DFT results

At the r2SCAN+rVV10 level, tetragonal YSi<sub>2</sub>(001) on hexagonal BeO(10-10) shows a shortest interatomic distance across the interface of 2.06 Å and a potential step due to the interface dipole of 0.86 eV.

At the r2SCAN meta-GGA level, TiV4Si3 (I4/mcm) shows a stiffness coefficient c<sub>11</sub> of 347 GPa, a stiffness coefficient c<sub>12</sub> of 52.1 GPa, a stiffness coefficient c<sub>13</sub> of 50.6 GPa, a stiffness coefficient c<sub>33</sub> of 258 GPa, a stiffness coefficient c<sub>44</sub> of 86.1 GPa and a stiffness coefficient c<sub>66</sub> of 120 GPa.

According to HSE06 hybrid DFT, V<sub>2</sub>(PO<sub>4</sub>)<sub>3</sub> (P2<sub>1</sub>/c, No. 14) has a calculated direct band gap of 1.99 eV.

At the mBEEF level, half-Heusler HfRhAs shows an electron effective mass m* of 0.18 m₀.

According to r2SCAN+rVV10, tetragonal ZrH<sub>2</sub>(112) on monoclinic InTaO<sub>4</sub>(010) (remark: this method failed a lab check: work of separation) has a work per unit area to separate the interface into two free surfaces of 2.05 J m⁻².

At the r2SCAN+U+rVV10 level, Cu<sub>5</sub>PuBr<sub>12</sub> (C2/m, No. 12) shows a spin polarization P of the electric current of 70 %.

According to HSE06+D3, C<sub>18</sub>H<sub>12</sub>N<sub>4</sub> (P-1, No. 2) (at 1.5 GPa) (remark: doubtful) has a hole conductivity effective mass (directional harmonic mean) of 0.649 m₀.

At the r2SCAN meta-GGA level, Li4TeO5 (P-1) shows a K<sub>0</sub> of 83 GPa.

At the r2SCAN meta-GGA level, LuCrO<sub>4</sub>Cl (C2/m, No. 12) shows an average Bader volume of Lu of 11.8 Å^3, an average Bader volume of Cr of 7.1 Å^3, an average Bader volume of Cl of 28.1 Å^3 and an average Bader volume of O of 15.0 Å^3.

At the r2SCAN+U level, BaY<sub>2</sub>NiO<sub>5</sub> (Immm, No. 71) shows a net magnetic moment μ of 0.00 μB per atom.

According to r2SCAN+rVV10, LaYBiAs (R3m, No. 160) has an unscreened Drude plasma frequency ħω_p of 1.72 eV, a smallest principal Drude plasma energy ħω_p of 1.63 eV, a lowest plasmon energy of 14.89 eV, a solar absorptance at zero transmittance of 61 %, a fraction of daylight transmitted by a 10-nm-thick film of 42 % and a spectral width of the indefinite-permittivity range of 0.00 eV.

According to r2SCAN+U, LiNi(SO<sub>4</sub>)<sub>2</sub> (P1, No. 1) has a distance to the convex hull of 83 meV/atom and a theoretical density of 2.95 g/cm³.